Computed values

compound & symmetry & theory & result \\
\hline
C₃₀H₃₄O₈ & C2 & r2SCAN+rVV10 & electron mass (along b) 5.0 m_e; electron mass (along a) 7.1 m_e \\
In₈Ni₂BaO₁₅ & Cmc2₁ & r2SCAN+U & electron mass (along b) 0.25 m_e; electron mass (along c) 0.25 m_e; electron mass (along a) 0.26 m_e \\
Sn₈Ba₁₃Si₆P₂₂ & I-42m & r2SCAN+rVV10 & electron mass (in the ab plane) 0.97 m_e; electron mass (along c) 0.69 m_e \\
LaSr₂NaSe₄ & P2/m & r2SCAN+rVV10 & electron mass (along [101]) 0.35 m_e; electron mass (along b) 0.35 m_e; electron mass (along [10−1]) 3.6 m_e \\
Ca₂S₂O₇ & P-1 & r2SCAN & electron mass (at 27° from [111]) 1.5 m_e; electron mass (at 27° from [10−1]) 1.9 m_e; electron mass (at 10° from [1−11]) 4.1 m_e \\
C₁₅H₁₁BrN₂O & P-1 & r2SCAN+rVV10 & electron mass (at 19° from [1−1−1]) 2.2 m_e; electron mass (at 15° from b) 5.8 m_e; electron mass (at 28° from a) 8.8 m_e \\
C4H10Cl4O2W & Cc & r2SCAN+rVV10 & electron mass (along c) 28 m_e \\
C₁₆H₁₂Cd₃N₂O₁₆ & P-1 & r2SCAN+rVV10 & electron mass (along a) 2.0 m_e; electron mass (at 7° from [01−1]) 14 m_e; electron mass (at 23° from [011]) 21 m_e \\
VMgF₄ & Cmmm & r2SCAN+U & electron mass (along c) 0.53 m_e; electron mass (along a) 0.55 m_e; electron mass (along b) 0.58 m_e \\
GaKGe₂F₈ & P-1 & r2SCAN+rVV10 & electron mass (at 23° from [10−1]) 0.65 m_e; electron mass (at 11° from b) 0.79 m_e; electron mass (at 14° from [101]) 1.1 m_e \\
FrTe₂O₆ & R-3m & r2SCAN & electron mass (in the ab plane) 0.70 m_e; electron mass (along c) 0.12 m_e \\
K2Li2IrO4 & C2/m & r2SCAN & electron mass (along b) 0.80 m_e; electron mass (at 4° from a) 2.2 m_e; electron mass (at 4° from the normal to the ab plane) 29 m_e \\
AmI₂·2H₂O & C2/c & r2SCAN & electron mass (at 5° from the normal to the ab plane) 0.31 m_e; electron mass (across that direction) 0.27 m_e \\
Na₄PdP₂O₈ & C2/m & r2SCAN & electron mass (at 21° from [101]) 3.5 m_e; electron mass (along b) 19 m_e \\
ZrAlCuS₄ & Imma & r2SCAN & electron mass (along a) 0.13 m_e; electron mass (along c) 0.39 m_e; electron mass (along b) 0.41 m_e \\
Tb2Te3 & Fddd & r2SCAN+rVV10 & electron mass (along a) 0.31 m_e; electron mass (along c) 0.32 m_e; electron mass (along b) 0.33 m_e \\
CrBaAsO₆ & P312 & r2SCAN+U & electron mass (in the ab plane) 16 m_e; electron mass (along c) 15 m_e \\
C₉H₆Cl₄N₄O₂ & P-1 & r2SCAN+rVV10 & electron mass (at 5° from [1−10]) 3.9 m_e; electron mass (at 8° from [110]) 5.5 m_e; electron mass (at 4° from the normal to the ab plane) 15 m_e \\
Cu₃Te₂O₆Br₂ & C2/m & r2SCAN+rVV10 & electron mass (along b) 0.76 m_e; electron mass (at 5° from [101]) 2.6 m_e; electron mass (at 13° from [10−1]) 6.9 m_e \\
CeFrS₂ & R-3m & r2SCAN+rVV10 & electron mass (in the ab plane) 0.66 m_e; electron mass (along c) 0.70 m_e \\
SmPrCs₂Se₄ & P2/m & r2SCAN+rVV10 & electron mass (along b) 0.45 m_e; electron mass (at 3° from a) 0.46 m_e; electron mass (at 3° from the normal to the ab plane) 0.62 m_e \\
C₁₅H₁₁NO₃S & P-1 & r2SCAN+rVV10 & electron mass (at 8° from b) 1.9 m_e; electron mass (at 15° from the normal to the bc plane) 4.5 m_e \\
Tl2BaTa2O7 & I4/mmm & r2SCAN & electron mass (in the ab plane) 0.32 m_e \\
V₂FeAg₂RbO₈ & P-3 & r2SCAN+U & electron mass (in the ab plane) 3.8 m_e; electron mass (along c) 32 m_e \\